DFT results

* KCr5Te8 in C2/m, No. 12: r2SCAN+rVV10 average net Bader charge per K atom 0.83 e, average net Bader charge per Cr atom 1.00 e, average net Bader charge per Te atom -0.73 e
* C9H5BrO2 in P21, No. 4: r2SCAN+rVV10 average net Bader charge per C atom 0.21 e, average net Bader charge per H atom 0.11 e, average net Bader charge per O atom -1.20 e, average net Bader charge per Br atom -0.10 e
* CrAsSe3 in Pnma, No. 62: r2SCAN+rVV10 average net Bader charge per Cr atom 1.24 e, average net Bader charge per As atom 0.60 e, average net Bader charge per Se atom -0.61 e
* Li2SrPbSb2 in P-3m1, No. 164: r2SCAN+rVV10 average net Bader charge per Li atom 0.87 e, average net Bader charge per Sr atom 1.42 e, average net Bader charge per Pb atom 0.15 e, average net Bader charge per Sb atom -1.65 e
* SrMn2Cl6 in P-31m: r2SCAN+U+rVV10 average net Bader charge per Sr atom 1.65 e, average net Bader charge per Mn atom 1.47 e, average net Bader charge per Cl atom -0.77 e
* KTlSr2Cl6 in R3, No. 146: r2SCAN+rVV10 average net Bader charge per K atom 0.87 e, average net Bader charge per Tl atom 0.76 e, average net Bader charge per Sr atom 1.63 e, average net Bader charge per Cl atom -0.81 e
* CsTlWBr6 in P-31c, No. 163: r2SCAN+U+rVV10 average net Bader charge per Cs atom 0.86 e, average net Bader charge per Tl atom 0.72 e, average net Bader charge per W atom 1.86 e, average net Bader charge per Br atom -0.57 e
* Ba3Fe2GaO9 in P-3m1: r2SCAN+U average net Bader charge per Ba atom 1.59 e, average net Bader charge per Fe atom 1.94 e, average net Bader charge per Ga atom 1.97 e, average net Bader charge per O atom -1.18 e
* C13H13NO2 in P-1, No. 2: r2SCAN+rVV10 average net Bader charge per C atom 0.24 e, average net Bader charge per H atom 0.04 e, average net Bader charge per O atom -1.20 e, average net Bader charge per N atom -1.28 e
* ZrFeAl in Amm2, No. 38: r2SCAN average net Bader charge per Zr atom 1.19 e, average net Bader charge per Fe atom -1.12 e, average net Bader charge per Al atom -0.07 e
* Ca5Rh12Ga7 in R-3m, No. 166: r2SCAN average net Bader charge per Ca atom 1.39 e, average net Bader charge per Rh atom -0.79 e, average net Bader charge per Ga atom 0.35 e
* Pa2O2Cl5 in Cmmm, No. 65: r2SCAN+rVV10 average net Bader charge per Pa atom 2.76 e, average net Bader charge per O atom -1.16 e, average net Bader charge per Cl atom -0.64 e
* MgCuAgGa in F-43m, No. 216: r2SCAN average net Bader charge per Mg atom 1.60 e, average net Bader charge per Cu atom -0.58 e, average net Bader charge per Ag atom -0.85 e, average net Bader charge per Ga atom -0.18 e
* Ca2PdGa10 in I4/mmm, No. 139: r2SCAN average net Bader charge per Ca atom 1.40 e, average net Bader charge per Pd atom -0.96 e, average net Bader charge per Ga atom -0.18 e
* Sn6Sb2AsTe3 in C2/m, No. 12: r2SCAN+rVV10 average net Bader charge per Sn atom 0.57 e, average net Bader charge per Sb atom -0.45 e, average net Bader charge per As atom -0.82 e, average net Bader charge per Te atom -0.57 e
* MnNiCuGa in F-43m, No. 216: r2SCAN average net Bader charge per Mn atom 0.57 e, average net Bader charge per Ni atom -0.32 e, average net Bader charge per Cu atom -0.22 e, average net Bader charge per Ga atom -0.04 e
* Rb2LiPbF6 in R-3m: r2SCAN average net Bader charge per Rb atom 0.92 e, average net Bader charge per Li atom 0.91 e, average net Bader charge per Pb atom 2.02 e, average net Bader charge per F atom -0.79 e
* WFeRuZn in F-43m, No. 216: r2SCAN average net Bader charge per W atom 0.51 e, average net Bader charge per Fe atom 0.06 e, average net Bader charge per Ru atom -0.77 e, average net Bader charge per Zn atom 0.19 e
* Cu7Al3 in C2/m: r2SCAN average net Bader charge per Cu atom -0.66 e, average net Bader charge per Al atom 1.53 e
* C4H6CuN8 in P21/c, No. 14: r2SCAN+rVV10 average net Bader charge per Cu atom 1.18 e, average net Bader charge per C atom 1.78 e, average net Bader charge per N atom -1.37 e, average net Bader charge per H atom 0.44 e
* Sc6Fe2Sn in Immm, No. 71: r2SCAN average net Bader charge per Sc atom 1.14 e, average net Bader charge per Fe atom -2.24 e, average net Bader charge per Sn atom -2.37 e
* chalcopyrite cadmium tin phosphide: r2SCAN+rVV10 average net Bader charge per Cd atom 0.64 e, average net Bader charge per Sn atom 1.06 e, average net Bader charge per P atom -0.85 e
* Sr3SnN in Pm-3m, No. 221: r2SCAN+rVV10 average net Bader charge per Sr atom 1.34 e, average net Bader charge per Sn atom -2.06 e, average net Bader charge per N atom -1.96 e
* C5H12Br3Cu2N in P-1, No. 2: r2SCAN+rVV10 average net Bader charge per N atom -1.09 e, average net Bader charge per H atom 0.11 e, average net Bader charge per Cu atom 0.49 e, average net Bader charge per C atom 0.11 e, average net Bader charge per Br atom -0.58 e
* Ca3Al4Si2 in C2/m: r2SCAN average net Bader charge per Ca atom 1.38 e, average net Bader charge per Si atom -2.53 e
* Na3GeTe3 in P21/c, No. 14: r2SCAN+rVV10 average net Bader charge per Na atom 0.85 e, average net Bader charge per Ge atom 0.36 e, average net Bader charge per Te atom -0.97 e
* Mg8Ga3Sn3 in P-1, No. 2: r2SCAN average net Bader charge per Mg atom 1.36 e, average net Bader charge per Ga atom -1.28 e, average net Bader charge per Sn atom -2.34 e
* C20H16CoN6O10 in P-1, No. 2: r2SCAN+rVV10 average net Bader charge per Co atom 1.43 e, average net Bader charge per C atom 0.65 e, average net Bader charge per O atom -1.25 e, average net Bader charge per N atom -1.31 e, average net Bader charge per H atom 0.37 e
* Mn4FeNi15 in P4/mmm, No. 123: r2SCAN average net Bader charge per Mn atom 0.68 e, average net Bader charge per Fe atom 0.52 e, average net Bader charge per Ni atom -0.22 e
* Y3Pd4In4 in Immm, No. 71: r2SCAN average net Bader charge per Y atom 1.71 e, average net Bader charge per Pd atom -1.33 e, average net Bader charge per In atom 0.05 e
* Rb2KPuO5 in Immm: r2SCAN+U average net Bader charge per Rb atom 0.85 e, average net Bader charge per K atom 0.88 e, average net Bader charge per Pu atom 2.72 e, average net Bader charge per O atom -1.06 e
* RbZn(SO4)Cl in P21/c, No. 14: r2SCAN average net Bader charge per Rb atom 0.91 e, average net Bader charge per Zn atom 1.35 e, average net Bader charge per S atom 4.08 e, average net Bader charge per Cl atom -0.68 e, average net Bader charge per O atom -1.41 e